crystal, symmetry, theory, remark, magnetic moment [Bohr magnetons per atom]
Br7 Cr3 Te1, No. 156, DFT-r2SCAN, the magnetic order is undecided, 0.82
CdMnSi2O6, C2, r2SCAN+U, -, 0.00
Rh4IrB4, P63/mmc, DFT-r2SCAN, -, 0.00
Ca3O2, P-3m1, r2SCAN+rVV10, -, 0.00
Ge1 Ta4 Ti2 Zn1, No. 123, DFT-r2SCAN, -, 0.00
Hg1 O7 S2, No. 14, DFT-r2SCAN, -, 0.00
Mg1 Pt2 Sc2, No. 127, DFT-r2SCAN, -, 0.00
Hg2UO4, R-3m, r2SCAN+rVV10, -, 0.00
C2 Co1 Li1 N4, No. 58, DFT-r2SCAN, -, 0.00
Rh1 Tc3, No. 59, DFT-r2SCAN, -, 0.00
At6 Li2 Ni1, No. 162, DFT-r2SCAN, -, 0.00
Al2 Ba1 Te4, No. 66, DFT-PBE, -, 0.00